Simulation summary

## Y2Zn4AlGa3 (C222, no. 21)
r2SCAN meta-GGA results
mean interatomic distance between aluminum and its 4 nearest neighbouring atoms: 2.545 Å